Simulation summary

Ta8AlGaGe2 in P422 / PET-OMat-S (machine-learned potential) / volume: 17.1 Å³/atom
AuLa4N2 in Cmcm / r2SCAN meta-GGA / nearest neighbours (La–N): 2.49 Å / nearest neighbours (La–Au): 2.99 Å